{"compound": "RbAlSe2O8", "space_group": "P-3m1", "system": "at 4 GPa", "method": "PBEsol", "remark": "doubtful", "directional harmonic mean hole mass ⟨1/mh*⟩⁻¹ [m₀]": 2.628}